Computed values

formula  symmetry  functional  unit cell volume [Å³]  number of formula units Z
W2SnS6  P3m1  rev-vdW-DF2  174.9  1